{"formula": "moganite (silicon(IV) oxide)", "sg": "C2/c, monoclinic", "xc": "BKS (force field)", "remark": "doubtful", "unit cell volume [Å³]": 436.3, "number of atoms in the cell": 36}
{"formula": "Nb3Mo4", "sg": "C2/m", "xc": "DFT (r2SCAN)", "conventional cell volume (14 atoms) [Å³]": 232.0, "volume per atom [Å³]": 16.57}
{"formula": "Sn2SiC", "sg": "Cm", "xc": "MACE-MPA-0 (machine-learned potential)", "cell volume (16 atoms) [Å³]": 322.4, "volume per atom [Å³]": 20.15}
{"formula": "zinc-blende AlP", "sg": "F-43m", "xc": "DFT (LDA)", "volume of the unit cell (8 atoms) [Å³]": 160.0, "volume per atom [Å³]": 20.00}
{"formula": "LaAuZnP2", "sg": "P3m1, trigonal", "xc": "DFT (PBEsol)", "unit cell volume [Å³]": 100.2, "number of atoms in the cell": 5}
{"formula": "Co3Ru", "sg": "P63/mmc, hexagonal", "xc": "DFT (r2SCAN)", "volume of the unit cell [Å³]": 93.04, "number of atoms in the cell": 8}
{"formula": "Sn7S2Se2Te3", "sg": "C2/m, monoclinic", "xc": "PET-OMat-S (machine-learned potential)", "unit cell volume [Å³]": 815.0, "number of formula units Z": 2, "volume per atom [Å³]": 29.11}
{"formula": "Ni3Cu", "sg": "R-3m, rhombohedral", "xc": "DFT (PBE)", "unit cell volume (hexagonal axes, Z = 3) [Å³]": 133.5, "volume per atom [Å³]": 11.13}
{"formula": "Ba2SrMg", "sg": "F-43m, cubic", "xc": "DFT (PBEsol)", "volume of the conventional unit cell (Z = 4) [Å³]": 699.1}
{"formula": "ScAlN2", "sg": "C2/m, monoclinic", "xc": "PET-OMAD-S (machine-learned potential)", "volume of the conventional unit cell (16 atoms) [Å³]": 183.2}
{"formula": "terbium disulfide", "sg": "P21/c, monoclinic", "xc": "r²SCAN+rVV10", "volume of the unit cell (Z = 4) [Å³]": 240.5}
{"formula": "Cd4Mg3ZnTe8", "sg": "I-4m2, tetragonal", "xc": "DFT (PBE)", "conventional cell volume [Å³]": 1131, "number of formula units Z": 2}
{"formula": "BeS3", "sg": "I-43m", "xc": "hybrid DFT (HSE06)", "unit-cell volume [Å³]": 985.0, "number of formula units Z": 12, "volume per atom [Å³]": 20.52}
{"formula": "LaMn2GeSi", "sg": "I4mm, tetragonal", "xc": "DFT (r2SCAN)", "unit-cell volume (Z = 2) [Å³]": 191.2, "volume per atom [Å³]": 19.12}
{"formula": "LaPt2O4", "sg": "I41/a", "xc": "DFT (r2SCAN)", "conventional cell volume (28 atoms) [Å³]": 368.5, "volume per atom [Å³]": 13.16}
{"formula": "HfNiAu", "sg": "I4mm, tetragonal", "xc": "DFT (r2SCAN)", "unit cell volume [Å³]": 96.90, "number of formula units Z": 2}